Calculations on positive charge carriers (holes) in rhombohedral Ba3MgO6Pt in #167 with HSE06+SOC (remark: The holes are so heavy that they may hop rather than move in bands, which the calculation assumes) yield an absolute Seebeck coefficient S(T = 300 K) at doping level N = 1e+18 cm⁻³ of 733 uV/K, an absolute Seebeck coefficient S(T = 300 K) at doping level N = 1e+19 cm⁻³ of 534 uV/K, an absolute Seebeck coefficient S(T = 300 K) at doping level N = 1e+20 cm⁻³ of 335 uV/K and an absolute Seebeck coefficient S(T = 300 K) at doping level N = 1e+21 cm⁻³ of 132 uV/K.